| compound | symmetry | case | method | remark | result |
|---|---|---|---|---|---|
| LaPtBiO6 | P312 | - | G0W0+BSE | doubtful | binding energy of the lowest zero-momentum exciton 0.728 eV; spectral position of the lowest-energy bright exciton 2.910 eV; n(589 nm) with excitonic effects 2.482 |
| LiRa2ReO6 | Fm-3m | - | HSE06+BSE | - | binding energy of the lowest zero-momentum exciton 1.311 eV; spectral position of the lowest-energy bright exciton 2.539 eV |
| KLi2CuO2 | I4/mmm | - | HSE06+BSE | - | binding energy of the lowest zero-momentum exciton 1.671 eV; spectral position of the lowest-energy bright exciton 3.522 eV; n(589 nm) with excitonic effects 2.008 |
| SO₃ | P2₁/c | uniaxial strain ∥ [001]: +2% | HSE06+BSE | - | binding energy of the lowest zero-momentum exciton 2.263 eV; spectral position of the lowest-energy bright exciton 5.811 eV; n(589 nm) with excitonic effects 1.695 |
| CsHO | Cmc2₁ | - | G0W0+BSE | - | binding energy of the lowest zero-momentum exciton 0.692 eV; n(589 nm) with excitonic effects 1.776 |
| CdSnF₆ | P312 | - | G0W0+BSE | - | binding energy of the lowest zero-momentum exciton 1.315 eV; n(589 nm) with excitonic effects 1.528 |
| Tl₂ZrBr₆ | R-3 | - | HSE06+BSE | - | binding energy of the lowest zero-momentum exciton 0.866 eV; spectral position of the lowest-energy bright exciton 3.009 eV; n(589 nm) with excitonic effects 2.434 |
| Sr₂ZnO₂Cl₂ | C2/m | - | HSE06+BSE | - | binding energy of the lowest zero-momentum exciton 0.884 eV; n(589 nm) with excitonic effects 1.969 |
| K2UO4 | I4/mmm | - | HSE06+BSE | doubtful | binding energy of the lowest zero-momentum exciton 1.763 eV; spectral position of the lowest-energy bright exciton 3.223 eV |
| Sr₂P₂O₇ | C2/m | - | HSE06+BSE | - | binding energy of the lowest zero-momentum exciton 0.964 eV; spectral position of the lowest-energy bright exciton 6.029 eV; n(589 nm) with excitonic effects 1.695 |
| AlBN₂ | Pmn2₁ | under biaxial strain of -1% in the (001) plane | HSE06+BSE | - | binding energy of the lowest zero-momentum exciton 0.372 eV; n(589 nm) with excitonic effects 2.190 |
| InTaO₄ | Cmmm | [010], [100] shear strain component = +1.5% | HSE06+BSE | - | binding energy of the lowest zero-momentum exciton 0.608 eV; n(589 nm) with excitonic effects 2.206 |